- BiGa₂P (I-42d), Sn replacing Ga: a hydrogen-like model (on r²SCAN+rVV10's band mass) (remark: a hydrogen-like estimate) deepest defect level from the nearest band edge (HSE06) 0.00 eV, impurity donor depth below the bottom of the conduction band with the HSE06 hybrid functional 0.00 eV